Calculated properties

Tl$_{2}$AgPTe$_{4}$ (space group I-42m) was studied in r2SCAN+rVV10, where its net magnetization equals 0.00 Bohr magnetons per atom.

AuBO$_{3}$ (space group C2/m) was studied in r2SCAN, where its net magnetization equals 0.00 Bohr magnetons per atom.

Ce$_{2}$PtSi$_{3}$ (space group P6/mmm) was studied in r2SCAN (remark: the magnetic order is undecided), where its net magnetization equals 0.32 Bohr magnetons per atom.

Within r2SCAN+rVV10, CrSbTe (space group Pmn2$_{1}$) is found to have a net magnetization of 1.00 Bohr magnetons per atom.

CuTe$_{2}$Br (space group P2$_{1}$/c) was studied in r2SCAN+rVV10, where its net magnetization equals 0.00 Bohr magnetons per atom.

NaVTeO6 (space group P3) was studied in r2SCAN+rVV10, where its net magnetization equals 0.00 Bohr magnetons per atom.

Within r2SCAN, EuBi$_{2}$ (space group I4$_{1}$/amd) is found to have a net magnetization of 0.00 Bohr magnetons per atom.

Within PBE, MnCr3N4 (space group P-6m2) is found to have a net magnetization of 0.00 Bohr magnetons per atom.